DFT results

FeCo₆Ga₅ (Cmmm, No. 65) by DFT-r2SCAN → 11 component of the elastic stiffness tensor in Voigt notation 340 GPa, 12 component of the elastic stiffness tensor in Voigt notation 64.0 GPa, 13 component of the elastic stiffness tensor in Voigt notation 135 GPa, 22 component of the elastic stiffness tensor in Voigt notation 333 GPa, 23 component of the elastic stiffness tensor in Voigt notation 133 GPa, 33 component of the elastic stiffness tensor in Voigt notation 295 GPa
Ba₂PdCuSn₄ (Amm2, No. 38) by DFT-r2SCAN → 44 component of the elastic stiffness tensor in Voigt notation 32.5 GPa, 55 component of the elastic stiffness tensor in Voigt notation 40.6 GPa, 66 component of the elastic stiffness tensor in Voigt notation 30.3 GPa
CaP3 (C2/m) by DFT-r2SCAN → 44 component of the elastic stiffness tensor in Voigt notation 33.4 GPa, 55 component of the elastic stiffness tensor in Voigt notation 29.6 GPa, 66 component of the elastic stiffness tensor in Voigt notation 19.6 GPa, 15 component of the elastic stiffness tensor in Voigt notation 10.1 GPa, 25 component of the elastic stiffness tensor in Voigt notation 10.2 GPa, 35 component of the elastic stiffness tensor in Voigt notation -0.2 GPa
Se (C222₁, No. 20) by r²SCAN+rVV10 → 11 component of the elastic stiffness tensor in Voigt notation 40.5 GPa, 12 component of the elastic stiffness tensor in Voigt notation 2.7 GPa, 13 component of the elastic stiffness tensor in Voigt notation -0.3 GPa, 22 component of the elastic stiffness tensor in Voigt notation 18.9 GPa, 23 component of the elastic stiffness tensor in Voigt notation 17.7 GPa, 33 component of the elastic stiffness tensor in Voigt notation 25.3 GPa
La₅Al₂As (I4/mcm, No. 140) by DFT-r2SCAN → 11 component of the elastic stiffness tensor in Voigt notation 88.4 GPa, 12 component of the elastic stiffness tensor in Voigt notation 23.7 GPa, 13 component of the elastic stiffness tensor in Voigt notation 38.4 GPa, 33 component of the elastic stiffness tensor in Voigt notation 63.7 GPa, 44 component of the elastic stiffness tensor in Voigt notation 27.3 GPa, 66 component of the elastic stiffness tensor in Voigt notation 28.0 GPa
Hf₄CoNiP₂ (Pm, No. 6) by DFT-r2SCAN → 11 component of the elastic stiffness tensor in Voigt notation 330 GPa, 12 component of the elastic stiffness tensor in Voigt notation 114 GPa, 13 component of the elastic stiffness tensor in Voigt notation 93.4 GPa, 22 component of the elastic stiffness tensor in Voigt notation 280 GPa, 23 component of the elastic stiffness tensor in Voigt notation 128 GPa, 33 component of the elastic stiffness tensor in Voigt notation 256 GPa
SrYAgSe3 (P21/m) by r²SCAN+rVV10 → 46 component of the elastic stiffness tensor in Voigt notation 1.1 GPa
GdScGeH (I4/mmm, No. 139) by DFT-r2SCAN → 11 component of the elastic stiffness tensor in Voigt notation 147 GPa, 12 component of the elastic stiffness tensor in Voigt notation 41.8 GPa, 13 component of the elastic stiffness tensor in Voigt notation 46.9 GPa, 33 component of the elastic stiffness tensor in Voigt notation 134 GPa, 44 component of the elastic stiffness tensor in Voigt notation 67.3 GPa, 66 component of the elastic stiffness tensor in Voigt notation 65.2 GPa
Zr₈CO₃ (C2/m, No. 12) by DFT-r2SCAN → 46 component of the elastic stiffness tensor in Voigt notation 36.0 GPa
WNiPt₃ (C2/c, No. 15) by DFT-r2SCAN → 11 component of the elastic stiffness tensor in Voigt notation 479 GPa, 12 component of the elastic stiffness tensor in Voigt notation 214 GPa, 13 component of the elastic stiffness tensor in Voigt notation 189 GPa, 22 component of the elastic stiffness tensor in Voigt notation 427 GPa, 23 component of the elastic stiffness tensor in Voigt notation 174 GPa, 33 component of the elastic stiffness tensor in Voigt notation 508 GPa
TiPdGe (Pnma) by DFT-r2SCAN → 11 component of the elastic stiffness tensor in Voigt notation 231 GPa, 12 component of the elastic stiffness tensor in Voigt notation 128 GPa, 13 component of the elastic stiffness tensor in Voigt notation 102 GPa, 22 component of the elastic stiffness tensor in Voigt notation 237 GPa, 23 component of the elastic stiffness tensor in Voigt notation 134 GPa, 33 component of the elastic stiffness tensor in Voigt notation 296 GPa
NiAu2Zn2 (C2/m) by DFT-r2SCAN → 44 component of the elastic stiffness tensor in Voigt notation 60.4 GPa, 55 component of the elastic stiffness tensor in Voigt notation 32.2 GPa, 66 component of the elastic stiffness tensor in Voigt notation 56.6 GPa, 15 component of the elastic stiffness tensor in Voigt notation -3.7 GPa, 25 component of the elastic stiffness tensor in Voigt notation 1.7 GPa, 35 component of the elastic stiffness tensor in Voigt notation 1.7 GPa
BaIn₂As₂ (P2/m, No. 10) by r²SCAN+rVV10 → 11 component of the elastic stiffness tensor in Voigt notation 75.5 GPa, 12 component of the elastic stiffness tensor in Voigt notation 39.2 GPa, 13 component of the elastic stiffness tensor in Voigt notation 21.2 GPa, 22 component of the elastic stiffness tensor in Voigt notation 94.2 GPa, 23 component of the elastic stiffness tensor in Voigt notation 12.6 GPa, 33 component of the elastic stiffness tensor in Voigt notation 105 GPa
CaRuAsF (P4/nmm) by DFT-r2SCAN → 11 component of the elastic stiffness tensor in Voigt notation 169 GPa, 12 component of the elastic stiffness tensor in Voigt notation 77.5 GPa, 13 component of the elastic stiffness tensor in Voigt notation 62.1 GPa, 33 component of the elastic stiffness tensor in Voigt notation 103 GPa, 44 component of the elastic stiffness tensor in Voigt notation 41.7 GPa, 66 component of the elastic stiffness tensor in Voigt notation 75.7 GPa
YIrZn₄ (F4̄3m, No. 216) by DFT-r2SCAN → 11 component of the elastic stiffness tensor in Voigt notation 229 GPa, 12 component of the elastic stiffness tensor in Voigt notation 85.2 GPa, 44 component of the elastic stiffness tensor in Voigt notation 64.6 GPa
C₆H₁₀N₈O₁₂Sr (C2/c, No. 15) by r²SCAN+rVV10 → 11 component of the elastic stiffness tensor in Voigt notation 74.9 GPa, 12 component of the elastic stiffness tensor in Voigt notation 18.1 GPa, 13 component of the elastic stiffness tensor in Voigt notation 31.8 GPa, 22 component of the elastic stiffness tensor in Voigt notation 33.6 GPa, 23 component of the elastic stiffness tensor in Voigt notation 12.6 GPa, 33 component of the elastic stiffness tensor in Voigt notation 64.9 GPa